Calculated properties

crystal & space group & functional & result \\
\hline
Ni14ZnSn & P4/mmm, tetragonal & r²SCAN & number of 5p electrons per tin atom in filled states 3.2; tin 5p band centre (filled states only, Fermi level at zero) -4.82 eV \\
Y6AgIn2 & P42/mnm, tetragonal & r²SCAN & number of 4d electrons per yttrium atom in filled states 2.0; yttrium 4d band centre (filled states only, Fermi level at zero) -1.31 eV; number of 4d electrons per silver atom in filled states 9.7; silver 4d band centre (filled states only, Fermi level at zero) -5.33 eV; number of 5s electrons per indium atom in filled states 1.2; indium 5s band centre (filled states only, Fermi level at zero) -5.76 eV \\
Ti3CrIr2 & Cmmm, orthorhombic & r²SCAN & number of 3d electrons per titanium atom in filled states 2.8; titanium 3d band centre (filled states only, Fermi level at zero) -2.57 eV; number of 3d electrons per chromium atom in filled states 5.3; chromium 3d band centre (filled states only, Fermi level at zero) -1.35 eV; number of 5d electrons per iridium atom in filled states 7.9; iridium 5d band centre (filled states only, Fermi level at zero) -3.96 eV \\
SrLa8Co4 & I4/m, tetragonal & r²SCAN & number of 5d electrons per lanthanum atom in filled states 2.3; lanthanum 5d band centre (filled states only, Fermi level at zero) -1.59 eV; number of 4f electrons per lanthanum atom in filled states 0.2; lanthanum 4f band centre (filled states only, Fermi level at zero) -1.41 eV; number of 3d electrons per cobalt atom in filled states 8.0; cobalt 3d band centre (filled states only, Fermi level at zero) -1.67 eV \\
Na3Nd2TmTe6 & C2/m, monoclinic & r2SCAN+rVV10 & number of 5d electrons per neodymium atom in filled states 1.9; number of 5d electrons per thulium atom in filled states 1.8; number of 5s electrons per tellurium atom in filled states 1.7; mean energy of the filled tellurium 5s states measured from the valence band edge -10.18 eV; number of 5p electrons per tellurium atom in filled states 4.8; mean energy of the filled tellurium 5p states measured from the valence band edge -1.75 eV \\
NaTl3Cu4Te2O12 & C2/m, monoclinic & r2SCAN+U & number of 5s electrons per tellurium atom in filled states 0.7; mean energy of the filled tellurium 5s states measured from the valence band edge -9.68 eV; number of 5p electrons per tellurium atom in filled states 1.3; mean energy of the filled tellurium 5p states measured from the valence band edge -5.60 eV; number of 2p electrons per oxygen atom in filled states 5.0; mean energy of the filled oxygen 2p states measured from the valence band edge -2.93 eV \\
Ti4Ni15Sb & P4/mmm & r²SCAN & number of 5p electrons per antimony atom in filled states 3.6; antimony 5p band centre (filled states only, Fermi level at zero) -5.53 eV \\
Y6ZnTe3S2 & C2/m & r2SCAN+rVV10 & number of 5p electrons per tellurium atom in filled states 4.6; tellurium 5p band centre (filled states only, Fermi level at zero) -4.11 eV; number of 3p electrons per sulfur atom in filled states 4.7; sulfur 3p band centre (filled states only, Fermi level at zero) -5.26 eV \\
ThP2N4 & C2, monoclinic & r²SCAN & number of 2p electrons per nitrogen atom in filled states 4.2; mean energy of the filled nitrogen 2p states measured from the valence band edge -3.92 eV \\
Ba3LaRhO6 & R-3c & r²SCAN & number of 5p electrons per barium atom in filled states 5.8; mean energy of the filled barium 5p states measured from the valence band edge -11.79 eV; number of 5d electrons per lanthanum atom in filled states 1.3; mean energy of the filled lanthanum 5d states measured from the valence band edge -3.11 eV; number of 4f electrons per lanthanum atom in filled states 0.3; mean energy of the filled lanthanum 4f states measured from the valence band edge -2.24 eV \\
Cu7Ag & Pmmm, orthorhombic & r²SCAN & number of 3d electrons per copper atom in filled states 9.8; copper 3d band centre (filled states only, Fermi level at zero) -2.91 eV; number of 4d electrons per silver atom in filled states 9.8; silver 4d band centre (filled states only, Fermi level at zero) -5.44 eV \\
Sr4MnFe3O12 & Im-3m, cubic & r2SCAN+U & number of 3d electrons per manganese atom in filled states 4.8; manganese 3d band centre (filled states only, Fermi level at zero) -3.89 eV; number of 3d electrons per iron atom in filled states 5.6; iron 3d band centre (filled states only, Fermi level at zero) -5.94 eV; number of 2p electrons per oxygen atom in filled states 5.1; oxygen 2p band centre (filled states only, Fermi level at zero) -2.47 eV \\